Ti2CrAu [P4/mmm] was studied in r²SCAN, where its J_s equals 0.019 T and its spin polarisation at the Fermi level equals -40 %.

cubic spinel cadmium chromite was studied in r²SCAN+U, where its J_s equals 0.87 T.

Within r²SCAN+U, CaNiSi4O10 [P2] is found to have a J_s of 0.11 T.

Within r²SCAN, ZrNi5Pt6 [Cmmm] is found to have a J_s of 0.36 T and a spin polarisation at the Fermi level of -61 %.